DFT results

According to the study of adsorption in BEEF-vdW (on RPBE's structures), Nb4SiC2(0001) (P6_3/mmc) (slab: large) has a BEEF-vdW ensemble uncertainty in the H adsorption energy of 0.11 eV.